Formula	Space group	Method	Remark	Result
BaNi₂Cd	R3̄m, #166	LDA	-	unit cell volume (hexagonal axes, 12 atoms) 256.2 Å³; volume per atom 21.35 Å³
K₂Ca₂I₅Br	P1, #1	r²SCAN+rVV10	-	unit cell volume 422.9 Å³; number of formula units Z 1
Mg₄Sc₄ZnCu	Cmmm, #65	PBEsol	doubtful: it relaxed to a cell whose proportions differ from the given one's by over 8%	unit cell volume 411.8 Å³; number of formula units Z 2
cubic strontium fluoride	Fm3̄m, #225	PBE	-	unit cell volume 201.5 Å³; number of formula units Z 4; volume per atom 16.79 Å³